Formula; Space group; Theory; Result
NiHgF3; Pm-3m; PBE; "cell volume 68.53 Å³; number of formula units Z 1"
orthorhombic HfSnS4; Cmmm, orthorhombic; PET-OMat-S (machine-learned potential); cell volume (Z = 2) 280.3 Å³
hexagonal Nd3Ni13B2; P6/mmm, hexagonal; revTPSS; "cell volume 229.0 Å³; number of atoms in the cell 18; volume per atom 12.72 Å³"
tetragonal Dy5Mg2; I4/mmm, tetragonal; PBEsol; "cell volume (Z = 2) 388.8 Å³; volume per atom 27.77 Å³"
trigonal RePdP2; P-3m1, trigonal; r2SCAN+rVV10; "cell volume 58.00 Å³; number of atoms in the cell 4; volume per atom 14.50 Å³"
rhombohedral SnSi4Ge5; R3m, rhombohedral; MACE-MPA-0 (machine-learned potential); "cell volume (hexagonal axes) 693.4 Å³; number of formula units Z 3; volume per atom 23.11 Å³"
tetragonal In5P2As3; I-4m2, tetragonal; HSE06; "cell volume 546.7 Å³; number of formula units Z 2; volume per atom 27.33 Å³"
Cs2RaBaBr6; Fm-3m; r2SCAN+rVV10; "cell volume (40 atoms) 2002 Å³; volume per atom 50.05 Å³"
AlB2-type CrB2; P6/mmm; PBEsol; "cell volume 22.07 Å³; number of formula units Z 1"
orthorhombic In2TiOF4; Pnma, orthorhombic; r2SCAN+rVV10; "cell volume 512.6 Å³; number of formula units Z 4"
cubic MnAu; Pm-3m, cubic; PBE; "cell volume 32.74 Å³; number of formula units Z 1"
rhombohedral Mg3SnTe4; R-3m, rhombohedral; MACE-MPA-0 (machine-learned potential); "cell volume (hexagonal axes) 679.6 Å³; number of atoms in the cell 24"